Computed values

[r2SCAN] Li2SrSn2Te4 in R-3m: cell volume V (hexagonal axes) = 835.4 Å³, number of formula units Z = 3
[LDA] SnGeSi4 in I-4m2: cell volume = 265.6 Å³, number of formula units Z = 2, volume per atom = 22.13 Å³
[r2SCAN] BaSrPd2H4 in P4/mmm: cell volume = 115.9 Å³, number of formula units Z = 1
[r2SCAN] TiRhAs in Pnma: unit cell volume (Z = 4) = 179.3 Å³
[PBEsol] Ru7Ga3 in C2/m: unit-cell volume = 271.4 Å³, number of atoms in the cell = 20
[r2SCAN] W3Ta4 in R-3m: unit cell volume (hexagonal axes, 21 atoms) = 368.8 Å³
[r2SCAN] Ta3VPd4 in I4mm: conventional cell volume (16 atoms) = 254.9 Å³
[HSE06] ordered Sr0.5Ca0.5Mg2N2 in P-3m1: unit-cell volume (20 atoms) = 272.6 Å³
[LDA] PbHgSeTe in R3m: unit cell volume (hexagonal axes) = 326.1 Å³, number of formula units Z = 3, volume per atom = 27.18 Å³
[MACE-MPA-0 (machine-learned potential)] BaSrTe4O12 in Amm2: conventional cell volume = 554.6 Å³, number of formula units Z = 2
[r2SCAN+U] MnFeO4 in I41md: unit-cell volume (24 atoms) = 230.2 Å³, volume per atom = 9.590 Å³
[PBEsol] Ga8N3Sb5 in P3m1: unit cell volume (Z = 1) = 346.0 Å³
[r2SCAN] MgHg2Se2Te in Imm2: unit cell volume (Z = 2) = 366.6 Å³
[r2SCAN] ScTaCo6B4 in P6/mmm: unit cell volume = 118.0 Å³, number of atoms in the cell = 12
[EAM (force field)] TaTi5Fe4Cu2 in I4/mmm: unit cell volume (24 atoms) = 340.7 Å³
[TM] RbAuC2 in P4/mmm: unit cell volume (Z = 1) = 101.4 Å³
[PBEsol] ZnCrF6 in R-3 (remark: doubtful): cell volume V (hexagonal axes, 24 atoms) = 291.7 Å³
[LDA] hexagonal diamond silicon in P63/mmc: unit cell volume (4 atoms) = 78.22 Å³
[MACE-MPA-0 (machine-learned potential)] Ge2HfSnO6 in I4/m: unit cell volume = 259.2 Å³, number of atoms in the cell = 20, volume per atom = 12.96 Å³
[LDA] lutetium tantalate (LuTaO4) in P-4m2: unit cell volume = 63.39 Å³, number of atoms in the cell = 6
[LAK] ordered Nb0.5Ta0.5N in Pmm2: volume of the unit cell (4 atoms) = 44.96 Å³, volume per atom = 11.24 Å³
[r2SCAN] Y3Fe3Sn in Cmcm (remark: doubtful): unit cell volume (28 atoms) = 607.9 Å³
[vdW-DF2] NbVN2 in P-6: cell volume V = 125.4 Å³, number of atoms in the cell = 12
[r2SCAN] Sr3HfO5 in P2/c: unit-cell volume (36 atoms) = 572.8 Å³